formula & space group & case & method & result \\
\hline
orthorhombic Cu3Ba2O6 & Fmmm, no. 69 & - & DFT-r2SCAN & energy above hull (E_hull) 67 meV per atom; cohesive energy Ec 4.52 eV atom⁻¹; density of states at the Fermi level 0.57 per eV per atom; band-structure Sommerfeld coefficient γ_band 14.6 mJ/(mol K²); density 5.55 g/cc \\
hexagonal Zn4AuTi & P6/mmm, no. 191 & on the lattice of ZrAuZn4 & PBEsol+DMFT & γ 9.996 mJ/(mol K²) \\
Y4Co3Zn & Pmm2 & +0.5% biaxial strain in the (010) plane & PBEsol+DMFT & γ 38.960 mJ/(mol K²) \\
tetragonal BiSn4Sr3 & I4/mcm, no. 140 & - & DFT-r2SCAN & energy above hull (E_hull) 13 meV per atom; cohesive energy Ec 3.28 eV atom⁻¹; density of states at the Fermi level 0.54 per eV per atom; band-structure Sommerfeld coefficient γ_band 10.24 mJ/(mol K²); density 6.03 g/cc; ΔEf with SOC -0.708 eV atom⁻¹ \\
monoclinic RhIrSrB2 & P2/c, no. 13 & 2 + 2 superlattice & PBEsol+DMFT & γ 2.620 mJ/(mol K²) \\
Fe3Ni4Rh & Pmma & - & DFT-r2SCAN & energy above hull (E_hull) 62 meV per atom; cohesive energy Ec 4.85 eV atom⁻¹; density of states at the Fermi level 0.66 per eV per atom; band-structure Sommerfeld coefficient γ_band 12.56 mJ/(mol K²); density 9.09 g/cc \\
MnAl2TeO8 & Cmmm & - & r²SCAN+U & vibrational contribution to the entropy at 50 K 2 J/(mol K); vibrational contribution to the entropy at 100 K 20 J/(mol K); vibrational contribution to the entropy at 200 K 83 J/(mol K); vibrational contribution to the entropy at 298 K 151 J/(mol K); vibrational contribution to the entropy at 600 K 317 J/(mol K); vibrational contribution to the entropy at 1000 K 460 J/(mol K) \\
BiIn2WO8 & Cmmm & - & DFT-r2SCAN & energy above hull (E_hull) 70 meV per atom; cohesive energy Ec 4.93 eV atom⁻¹; density of states at the Fermi level 0.12 per eV per atom; band-structure Sommerfeld coefficient γ_band 3.5 mJ/(mol K²); density 7.99 g/cc; ΔEf with SOC -1.734 eV atom⁻¹ \\